First-principles data

Rb3ScNb2O8 [P-3m1]; DFT-r2SCAN; O 2p electron count per atom (filled states) 4.9; normalized first moment of the occupied O 2p projected density of states about the VBM -1.49 eV
Li(110) in contact with W₂C(101) (ζ-Fe2N type); r2SCAN+rVV10; ideal work of separation 2.57 J/m^2; work of adhesion (limited to the metal's work of cohesion) 1.10 J/m^2; wetting angle θ 0 deg; separation between the metal and substrate slabs 1.65 Å